First-principles data

formula & space group & system & method & remark & result \\
\hline
Cr$_{2}$O$_{5}$ & No. 59 & at 600 K & r²SCAN+U+rVV10 & - & frequency below which phonons contribute 50% of κ$_{L}$ in 100 nm grains 99 cm⁻¹; frequency below which phonons contribute 90% of κ$_{L}$ in 100 nm grains 593 cm⁻¹ \\
YPdAuSn & F-43m & - & r2SCAN & - & optical reflectivity R at 450 nm 39 %; optical reflectivity R at 550 nm 56 %; optical reflectivity R at 633 nm 75 %; optical reflectivity R at 650 nm 77 % \\
CaBaNH & No. 186 & - & G0W0+BSE & - & binding energy E$_{b}$ of the lowest-energy direct exciton 0.448 eV; lowest dipole-allowed exciton energy 2.452 eV \\
rocksalt TaC & - & -1.2% biaxial strain in the (111) plane & LAK & - & DOS within ~0.2 eV of E$_{F}$ 0.287 states/eV per atom; mean magnitude of the group velocity on the Fermi surface 10.47 10⁵ m/s; strain energy 7.109 meV per atom; ⟨σ$_{∥}$⟩ (tension positive) -8.339 GPa \\
Sc$_{5}$Sb$_{4}$Te & No. 87 & - & r²SCAN+rVV10 & - & unscreened Drude plasma energy 3.22 eV; lowest plasmon energy ħω_pl 15.94 eV; solar absorptance at zero transmittance 58 %; fraction of daylight transmitted by a 10-nm-thick film 31 %; hyperbolic bandwidth 0.00 eV; mean imaginary dielectric constant ε₂ due to interband transitions at wavelengths of 800 to 2500 nm 9.4 \\
Rb$_{2}$Te$_{2}$ & No. 189 & - & r²SCAN+rVV10 & - & energy above hull (E$_{hull}$) 31 meV per atom; E$_{coh}$ per atom 2.67 eV/atom; crystallographic density D$_{x}$ 3.79 g/cm3; formation energy per atom including spin-orbit coupling -0.997 eV/atom \\
K2SrLa3Ca6 & I4mm & - & SOGGA & - & DOS within ~0.4 eV of E$_{F}$ 1.345 states/eV per atom \\
AlRu$_{4}$Hf$_{3}$ & No. 47 & - & r2SCAN & metallic, and in good metals electrons carry most of the heat & bulk-to-shear modulus ratio 2.01; compressional wave velocity 5.30 km/s; transverse speed of sound 2.90 km/s; average sound velocity 3.23 km/s; T$_{D}$ 382 K; glass limit of κ$_{lat}$ 0.97 W m-1 K-1 \\
Nb$_{4}$LaLi$_{3}$O$_{12}$ & No. 204 & zirconium substituting for niobium, 1 in 8 & r2SCAN & - & substitution energy -2.3 eV \\
AlVB & No. 63 & - & r2SCAN & - & optical reflectivity R at 450 nm 49 %; optical reflectivity R at 550 nm 51 %; optical reflectivity R at 633 nm 51 %; optical reflectivity R at 650 nm 51 % \\
AuCuSe$_{3}$ & No. 15 & - & r2SCAN & - & enthalpy of formation 0.0 eV/atom \\
BaLi$_{2}$SiS$_{4}$ & No. 121 & - & r²SCAN0 & - & enthalpy of formation -1.7 eV/atom \\
Mo$_{2}$ScCsO$_{8}$ & No. 164 & oxygen vacancy, site 6i at 0.17 0.83 0.35 & r²SCAN with HSE06 band edges & further charges may be stable & (+/2+) level relative to the valence band maximum 2.90 eV; (+/2+) level's depth below the conduction band minimum 2.31 eV; (0/+) level relative to the valence band maximum 4.36 eV; (0/+) level's depth below the conduction band minimum 0.85 eV \\
TaTlK$_{2}$Te$_{4}$ & No. 82 & - & r²SCAN+rVV10 & - & energy separation between the two highest valence bands 0.48 eV \\
TaAgZn2 & P4/mmm & - & r2SCAN & - & hyperbolic bandwidth 0.00 eV; mean imaginary dielectric constant ε₂ due to interband transitions at wavelengths of 800 to 2500 nm 30 \\
Ru$_{2}$NaRb$_{3}$O$_{8}$ & No. 164 & chlorine substituting for oxygen (2-fold site), 1 in 24 & SCAN+rVV10 & - & total magnetic moment per cell 13 μB; highest spin moment of any atom 1.753 μB \\